Calculated properties

[r²SCAN+rVV10] Cr1 P1 S3 [No. 12]: shear modulus = 15 GPa, Young's modulus = 39 GPa
[HSE06] Li1 Pd1 Tl1 Zr1 [No. 216]: theoretical energy gap = 0.7 eV
[vdW-DF-cx] Br1 I1 O1 Sr2 [No. 46], under biaxial strain of -0.75% in the (100) plane: cell volume per atom = 29 Å³ per atom
[r²SCAN+rVV10] Cs2PdSb2 [Cmcm]: energy above the convex hull = 0.0 meV per atom, crystal binding energy relative to isolated atoms = 2.94 eV atom⁻¹, D_calc = 5.32 g cm⁻³, ΔEf with SOC = -0.623 eV atom⁻¹
[LDA] MgHfO3 [R-3], (10-11) surface, 4.4 Å film: surface ionization potential = 5.8 eV
[r²SCAN+rVV10] C₁₆H₁₄CoN₈ [No. 14]: saturation magnetization = 0.086 T
[r²SCAN+U] Ca2 Nb1 O6 V1 [No. 14]: Pugh ratio (K/G) = 1.83, compressional wave velocity = 8.19 km/s, transverse acoustic velocity = 4.60 km/s, Debye velocity = 5.12 km/s, Debye temperature θD = 673 K, lower limit of lattice thermal conductivity = 1.9 W m⁻¹ K⁻¹
[r2SCAN] F1 Nb1 O2 [No. 38]: mean atoms-in-molecules (AIM) charge on Nb = 2.97 e, mean atoms-in-molecules (AIM) charge on O = -1.12 e, mean atoms-in-molecules (AIM) charge on F = -0.73 e
[r2SCAN] Ag3 I6 Rb1 [No. 65], pressurized to 3 GPa: longest Ag–neighbour distance in the first coordination sphere = 2.972 Å, ΔV/V = -11.21 %
[r²SCAN+rVV10 with HSE06 band edges] Bi2 O10 Te2 W1 [No. 15], erbium replacing bismuth (ErBi), at the allowed chemical potentials that minimize its formation energy: formation energy (EF = Eg/2) = 0.33 eV
[r²SCAN+rVV10] CuZn(110)/BN(0001) (layered boron nitride type) interface: interlayer distance at the interface = 3.57 Å
[HISS+SOC] CdAgCu [I4mm]: average DOS within approximately ±0.2 eV of the Fermi level = 0.229 states/eV per atom, average band velocity magnitude at EF = 14.19 10⁵ m/s
[HSE12s] C10 Mn2 O10 [No. 15]: theoretical energy gap = 3.8 eV
[r2SCAN] Al3 Ti4 V1 [No. 51]: cell volume per atom = 16 Å³ per atom
[r2SCAN] S1 Se1 Sn1 Zn1 [No. 166]: wavenumber of the lowest-lying optical phonon at the Brillouin zone centre (negative if imaginary) = -68.66 cm⁻¹
[r²SCAN shifted to the HSE06 gap] Ag2 Ge1 O4 [No. 70]: static index of refraction (electronic only) = 2.92, ε_inf = 8.54, 589 nm refractive index = 5.37, optical anisotropy Δn in the long-wavelength limit = 1.199, Δn at 589 nm = 4.045, direct absorption edge (α = 1 μm⁻¹) = 1.57 eV
[r2SCAN] Zr2Ir5Al [Pbam]: plasma energy = 2.80 eV, rms band velocity at the Fermi level = 2.90 ×10⁵ m/s, ρ0λ product = 22.0 ×10⁻¹⁶ Ω m², smallest intraband plasma frequency = 2.45 eV, highest plasma frequency ωp in any direction = 3.04 eV, product of resistivity and electron mean free path along the most favourable axis = 17.8 ×10⁻¹⁶ Ω m²
[HSE06] Ca1 O3 Sn1(110) slab [No. 74], terminated by a half-occupied layer of CaO, with O beneath, from the bulk band edges: surface electron affinity χ = 3.5 eV
[r2SCAN] Ga2 La6 Ni1 [No. 189]: ΔEf = -0.4 eV atom⁻¹
[r2SCAN] Si1 Ta2 [No. 140]: average DOS within approximately ±0.4 eV of the Fermi level = 0.547 states/eV per atom
[r²SCAN+rVV10] Cl6 In1 Li1 Pa1 [No. 163]: Cl 3p electron count per atom (filled states) = 5.4, occupied Cl 3p band center relative to the valence band maximum = -4.16 eV
[GAM] Ru1 S4 W3 [No. 2] (remark: doubtful: it includes the strain energy of another functional's geometry): ΔEf = 0.1 eV atom⁻¹
[r²SCAN with HSE06 band edges] O4 Sn2 Ti1 [No. 135], niobium replacing titanium (NbTi): ZPL for capture of a valence-band hole (initial charge state 0) = 1.35 eV, reorganisation energy λ for hole capture by a centre of charge 0 = 0.76 eV, average vibrational quantum for hole capture by a center of charge 0 = 68 meV, lower-bound Huang-Rhys factor for capture of a hole by the defect with charge 0 = 11.2
[r2SCAN] In3 N7 Sc3 Y1 [No. 8], neutral indium vacancy defect (VIn) (site 1 of 3), 42-site supercell, all Δμ = 0 relative to the elemental phases: energy of formation = 5.5 eV